Tl2SrSe2 in R-3m, #166 / r2SCAN+rVV10 / calculated least direct gap: 1.64 eV / calculated band gap with spin-orbit coupling: 1.40 eV
HHgCl3 in P-1 / rVV10 / bulk modulus: 12 GPa
YMnSi in P4/nmm / r2SCAN / mean Bader basin volume (Y): 17.1 Å³ / mean Bader basin volume (Mn): 14.1 Å³ / mean Bader basin volume (Si): 26.7 Å³
La5Y3As8 in R-3m, #166 / r2SCAN+rVV10 / field gradient Vzz (Y): 0.28 ×10²¹ V/m² / field gradient's asymmetry (Y): 0.10
MgS in R3m, #160, electrons / HSE06 + spin-orbit coupling / highest power factor over relaxation time (300 K): 2.1 ×10¹⁰ W/(m K² s) / highest power factor over relaxation time (600 K): 6.0 ×10¹⁰ W/(m K² s) / highest power factor over relaxation time (900 K): 11 ×10¹⁰ W/(m K² s)
Sc2SnTe in R-3m, #166, spin-orbit: if heavy / the bands' velocities (r2SCAN, with PBEsol's spin-orbit correction) / plasma energy in r2SCAN: 2.41 eV
LaRhPtAs2 in P4/nmm, #129 / r2SCAN / elastic constant (C11): 193 GPa / elastic constant (C12): 100 GPa / elastic constant (C13): 116 GPa / elastic constant (C33): 199 GPa / elastic constant (C44): 61.8 GPa / elastic constant (C66): 51.9 GPa
V3C in Cmcm, #63 / r2SCAN / shear modulus: 144 GPa / Young's modulus: 364 GPa / Poisson ratio: 0.27 / density: 6.38 g/cm³ / hydrostatic bulk modulus: 259 GPa / universal anisotropy index: 0.18
InVO4 in Pnc2, at 600 K / r2SCAN / frequency below which heat is carried in 100 nm grains (50%): 85 cm-1 / frequency below which heat is carried in 100 nm grains (90%): 458 cm-1
Nb5RuGe2 in P-4m2, #115 / MS-B86bl (remark: doubtful: it includes the strain energy of another functional's geometry) / formation energy: -0.42 eV/atom
Zn4S3Se in P63mc, Br substituting for Se, 1 in 6 / r2SCAN / substitution energy: 1.99 eV
calcite-type GaBO3 / r2SCAN / mean static permittivity: 9.6 / mean polar phonon: 81 meV / mean phonon: 70 meV
Ba2MnO4 in Pnma, #62 / r2SCAN+U / calculated least direct gap: 1.08 eV
Rb2NaPaSe4 in P2/m / r2SCAN+rVV10 / formation energy: -1.55 eV/atom
B1 MgTe / r2SCAN / electronic permittivity by r2SCAN: 7.50
ε-W2C / PBEsol + spin-orbit coupling / electron phonon coupling lambda: 0.93 / three lowest branches share of lambda: 26 % / superconducting temperature: 9.8 K / superconducting temperature anisotropic: 10 K / superconducting temperature by McMillan's formula: 10 K / superconducting temperature by Allen and Dynes formula: 11 K [experimental value: W2C (cubic): superconducting temperature 5.2 K]
K2ZrI4Cl2 in C2/m, #12 / r2SCAN+rVV10 / hole mass (along b): 0.57 m_e / hole mass (along c): 0.81 m_e / hole mass (normal to the bc plane): 7.2 m_e
Bi5Fe2O12 in C2/m, #12, neutral Fe vacancy / r2SCAN+U / change of the net moment by a vacancy: -4.15 μB
Sr2Mn(OH)6 in P2_1/c, #14 / r2SCAN+U and HSE06 / electronic permittivity: 2.84 / ionic permittivity: 10.8 / refractive index: 1.69 / birefringence: 0.005 / reflectance below the gap: 0.065 / electronic polarisability: 13.5 Å³ per formula unit
Ag2In3Sn in Fmm2, #42 / HSE06 / volume: 22.9 Å³/atom
Nb2MoGa2 in P4/mbm / r2SCAN / resistivity times mean free path along worst axis: 33.2 ×10⁻¹⁶ Ω m²
Hf2RuPdBi2 in I-42d, #122, Sb at the Bi position, growth conditions giving the lowest defect formation energy / r2SCAN with HSE06 band edges / formation energy with Fermi level in mid gap: -0.08 eV
BaSe2 in I4/mmm / PBEsol / density: 5.136 g/cm³ / mean distance to the nearest neighbour: 2.708 Å / lattice constant a: 4.368 Å / lattice constant c: 10.01 Å / mean distance from the Se site to its first shell of neighbours: 2.405 Å [experimental value: BaSe2 (ThC2 type, C2/c): density 4.94 g/cm³ (X-ray diffraction)]
Cr(110) on ZrSiO4(100) (zircon structure) / r2SCAN+rVV10 (remark: this method failed a lab check: a work of adhesion's change between two substrates) / work of separation: 1.42 J/m² / work of adhesion (at most twice the metal's surface energy): 1.42 J/m² / contact angle: 123 degrees
C20H14Cl2N2 in P-1 / r2SCAN+rVV10 / electron density of states mass: 7.9 m_e / effective density of conduction states at 300 K: 5.5e+20 per cm³ / distance to the next conduction band: 0.01 eV / hole mass: 10 m_e / hole density of states mass: 7.6 m_e / effective density of valence states at 300 K: 5.2e+20 per cm³
AgVI3 in R-3 / r2SCAN+U+rVV10 / sizes of spin moments (with spin-orbit coupling, V): 2.70 μB / net spin moment (with spin-orbit coupling): 3.00 μB per formula unit
CoIr in Pnma / r2SCAN + spin-orbit coupling / bound on the energy product: 184 kJ/m³ / spin magnetisation: 0.96 T
VN(100)/Ta2O5(100) junction / r2SCAN+rVV10 (remark: this method failed a lab check: work of separation) / work of separation: 1.42 J/m²
KClO2 in Cmcm, #63 / r2SCAN / magnetic moment: 0.00 μB/atom
Ca3Ir6P5 in Pmmn / r2SCAN / nearest neighbours (Ir–P): 2.29 Å / nearest neighbours (Ca–P): 2.90 Å
trirutile LiFe2F6 in P4_2nm, #102 / PBEsol+DMFT at 600 K, paramagnetic / largest instantaneous local moment along one axis by DMFT: 4.86 μB / paramagnet's largest lasting local moment along one axis by DMFT: 4.85 μB
Ti3N in P6_322, #182 / MACE-MPA-0 (machine-learned potential) / shear modulus (Hill average): 66.61 GPa / Young's modulus (Hill average): 172.0 GPa / elastic constant C11: 219.4 GPa / elastic constant C12: 101.9 GPa / elastic constant C13: 80.15 GPa / elastic constant C33: 273.6 GPa